{"compound": "PdNpI6", "space_group": "C2/m, monoclinic", "system": "237Np Mössbauer spectrum", "method": "r2SCAN+rVV10", "Np IS vs. NpAl2 [mm/s]": 3}
{"compound": "Sr2HgNpO6", "space_group": "C2/m, monoclinic", "system": "237Np Mössbauer spectrum", "method": "DFT-r2SCAN", "Np IS vs. NpAl2 [mm/s]": -61}
{"compound": "Rb2AcNpTe4", "space_group": "P2/m, monoclinic", "system": "237Np Mössbauer spectrum", "method": "r2SCAN+rVV10", "Np IS vs. NpAl2 [mm/s]": 26}
{"compound": "NiSc2NpO8", "space_group": "C2/m, monoclinic", "system": "237Np Mössbauer spectrum", "method": "DFT-r2SCAN", "Np IS vs. NpAl2 [mm/s]": -82}
{"compound": "Na2Sr2NpO6", "space_group": "C2/m", "system": "237Np Mössbauer spectrum", "method": "DFT-r2SCAN", "Np IS vs. NpAl2 [mm/s]": -61}
{"compound": "C4H16ClN8NpO6", "space_group": "C2/c", "system": "237Np Mössbauer spectrum", "method": "r2SCAN+rVV10", "Np IS vs. NpAl2 [mm/s]": -20}